When Yb2MgS4 [Fd-3m] is calculated with r2SCAN, the conventional cell volume is 1334 Å³ and the number of formula units Z is 8.
When MoBO3 [R-3c] is calculated with r2SCAN+U, the conventional cell volume (hexagonal axes) is 304.8 Å³ and the number of formula units Z is 6.
We ran PBE on niobium iron antimonide half-Heusler and found that its conventional cell volume (12 atoms) is 211.4 Å³.
We ran vdW-DF-C09 on aluminium diboride [P6/mmm] and found that its conventional cell volume is 25.92 Å³ and its number of formula units Z is 1.
We ran HSE06 on Mn3Si [Pm-3n] (remark: doubtful) and found that its conventional cell volume (8 atoms) is 123.6 Å³.
When ordered CdS$_{0.25}$Se$_{0.75}$ [R3m] is calculated with PET-OMat-S (machine-learned potential), the conventional cell volume (hexagonal axes) is 694.2 Å³ and the number of atoms in the cell is 24.
We ran r2SCAN on NbVSe$_4$ [P-6m2] and found that its conventional cell volume is 135.2 Å³ and its number of formula units Z is 1.
When Y$_2$HfP$_3$ [P-3m1] is calculated with r2SCAN+SOC, the conventional cell volume (6 atoms) is 125.5 Å³ and the volume per atom is 20.92 Å³.
When Sr$_3$MgGe$_2$O$_8$ [C2/c] is calculated with r2SCAN, the conventional cell volume is 758.2 Å³ and the number of formula units Z is 4.
When CaN$_6$ [Fddd] is calculated with PBEsol, the conventional cell volume (Z = 8) is 726.1 Å³.
When PdSnTe$_4$ [P2/m] is calculated with r2SCAN+rVV10, the conventional cell volume (6 atoms) is 164.3 Å³.
We ran PET-OMat-S (machine-learned potential) on MnFe$_2$Al$_3$ [P4/mmm] and found that its conventional cell volume (6 atoms) is 73.12 Å³.
We ran PBEsol on Ca3SnGe2Te6 [P1] and found that its conventional cell volume (12 atoms) is 360.7 Å³.
When CaScS$_2$ [R-3m] is calculated with r2SCAN, the conventional cell volume (hexagonal axes, Z = 3) is 239.4 Å³.
When β-platinum(IV) oxide [Pnnm] is calculated with PBEsol, the conventional cell volume (6 atoms) is 63.73 Å³.
When SrHgBr$_3$ [R3c] is calculated with vdW-DF-C09, the conventional cell volume (hexagonal axes, 30 atoms) is 1016 Å³.
When Sc$_2$IrGa [P4/mmm] is calculated with r2SCAN, the conventional cell volume is 70.44 Å³ and the number of formula units Z is 1.
We ran r2SCAN+rVV10 on Rb$_2$MgNiCl$_6$ [P-3m1] and found that its conventional cell volume is 247.5 Å³ and its number of formula units Z is 1.
When Na$_6$SnS$_4$ [P6$_3$mc] is calculated with r2SCAN, the conventional cell volume (Z = 2) is 542.3 Å³ and the volume per atom is 24.65 Å³.
We ran vdW-DF-cx on lanthanum yttriate [C2/m] and found that its conventional cell volume (Z = 4) is 297.8 Å³.
When CaBe$_2$N$_2$ [I4/mcm] is calculated with r2SCAN, the conventional cell volume (Z = 4) is 209.6 Å³.
We ran PET-OMat-S (machine-learned potential) on Zr2BC [Cmcm] and found that its conventional cell volume is 215.6 Å³ and its number of formula units Z is 4.
When Nb$_4$BS$_4$ [I4/mcm] is calculated with r2SCAN, the conventional cell volume is 953.3 Å³ and the number of formula units Z is 4.
We ran WC on PbHg3Te4 [P-43m] and found that its conventional cell volume is 302.2 Å³, its number of formula units Z is 1 and its volume per atom is 37.78 Å³.